SrNbPS2 in P4/mmm / SevenNet-l3i5 (machine-learned potential) / unit-cell volume (Z = 1): 115.4 Å³
ordered BeSe0.75S0.25 in Amm2 / DFT-r2SCAN / unit-cell volume (16 atoms): 275.9 Å³